First-principles data

1. hematophanite-type Fe$_{3}$Pb$_{4}$O$_{8}$Br: r2SCAN+U mean Bader charge (Pb) 1.36 e, mean Bader charge (Fe) 1.86 e, mean Bader charge (O) -1.29 e, mean Bader charge (Br) -0.72 e
2. WNb$_{2}$CN$_{2}$ in Amm2, applied [010]–[001] shear of +1.5%: DFT-HSE06 calculated band gap 0.00 eV
3. CaY2Te4 in C2/m: DFT-HSE06 calculated band gap 1.53 eV
4. GaSiPS in P3m1, 600 K: r2SCAN+rVV10 frequency below which heat is carried (50%) 78 cm-1, frequency below which heat is carried (90%) 170 cm-1